C4H12N2S2Zn (space group C2/c) by r2SCAN+rVV10 → CV at 50 K 52 J/(mol K), CV at 100 K 94 J/(mol K), CV at 200 K 149 J/(mol K), CV at 298 K 195 J/(mol K), CV at 600 K 311 J/(mol K), CV at 1000 K 393 J/(mol K)
Zn3Mg5Sr2 (space group Cmc21, #36) by r2SCAN → formation energy relative to the convex hull 51 meV per atom, cohesive energy 1.76 eV/atom, DOS at EF 0.59 per eV per atom, Sommerfeld constant without mass enhancement 14.0 mJ/(mol K²), density ρ 3.31 g/cm3
Pt2Se3 (space group R-3m, #166) by r2SCAN+rVV10 → CV at 50 K 36.0 J/(mol K), CV at 100 K 81.0 J/(mol K), CV at 200 K 110.5 J/(mol K), CV at 298 K 118.0 J/(mol K), CV at 600 K 123.0 J/(mol K), CV at 1000 K 124.0 J/(mol K)
BaSr2MgO (space group P4/mmm) by r2SCAN+rVV10 → formation energy relative to the convex hull 90 meV per atom, cohesive energy 3.32 eV/atom, DOS at EF 0.58 per eV per atom, Sommerfeld constant without mass enhancement 6.85 mJ/(mol K²), density ρ 3.77 g/cm3
Y3Ru2Sn (space group P4/mmm) by r2SCAN → formation energy relative to the convex hull 87 meV per atom, cohesive energy 5.18 eV/atom, DOS at EF 0.40 per eV per atom, Sommerfeld constant without mass enhancement 5.70 mJ/(mol K²), density ρ 7.44 g/cm3, formation energy with SOC -0.476 eV/atom
MgNb4Rh5 (space group P4/mmm) by r2SCAN → formation energy relative to the convex hull 34 meV per atom, cohesive energy 5.93 eV/atom, DOS at EF 0.79 per eV per atom, Sommerfeld constant without mass enhancement 18.7 mJ/(mol K²), density ρ 9.76 g/cm3
SnRh5Y2B2 (space group P4/mbm, #127) by r2SCAN → formation energy relative to the convex hull 0.0 meV per atom, cohesive energy 5.98 eV/atom, DOS at EF 0.19 per eV per atom, Sommerfeld constant without mass enhancement 4.6 mJ/(mol K²), density ρ 9.36 g/cm3, formation energy with SOC -0.863 eV/atom
Ni3Hf3As4 (space group I-43d, #220) by r2SCAN → 50 K vibrational entropy 31 J/(mol K), 100 K vibrational entropy 106 J/(mol K), 200 K vibrational entropy 237 J/(mol K), 298 K vibrational entropy 327 J/(mol K), 600 K vibrational entropy 496 J/(mol K), 1000 K vibrational entropy 622 J/(mol K)